{"formula": "Rb₄Te₂S₅", "sg": "Cm", "xc": "r2SCAN+rVV10", "energy above the hull (EAH) [meV atom⁻¹]": 62, "cohesive energy per atom [eV per atom]": 3.03, "density [g/cm³]": 3.37, "formation energy E_f calculated with spin–orbit coupling (SOC) [eV per atom]": -0.868}
{"formula": "skutterudite RhSb₃", "case": "p-type carriers", "xc": "HSE06 + spin-orbit coupling", "highest power factor normalised by the relaxation time at 300 K with a Seebeck coefficient of magnitude no less than 100 microvolts per K [×10¹⁰ W/(m K² s)]": 0.60, "highest power factor normalised by the relaxation time at 600 K with a Seebeck coefficient of magnitude no less than 100 microvolts per K [×10¹⁰ W/(m K² s)]": 2.1, "highest power factor normalised by the relaxation time at 900 K with a Seebeck coefficient of magnitude no less than 100 microvolts per K [×10¹⁰ W/(m K² s)]": 4.2}
{"formula": "RbI₂", "sg": "I4/mmm", "xc": "r2SCAN+rVV10", "EFG tensor eigenvalue V_zz for Rb [×10²¹ V/m²]": 1.64, "electric field gradient asymmetry η at the rubidium nucleus": 0.00, "magnitude of e²qQ/h at the Rb site [MHz]": 5.29, "highest Rb NQR frequency [MHz]": 2.65}
{"formula": "Co3V2O8", "sg": "Cmc21", "case": "at 300 K", "xc": "r2SCAN+U", "frequency at which the normalised accumulated lattice thermal conductivity for 100 nm crystallites reaches 50% [cm-1]": 81, "frequency at which the normalised accumulated lattice thermal conductivity for 100 nm crystallites reaches 90% [cm-1]": 181}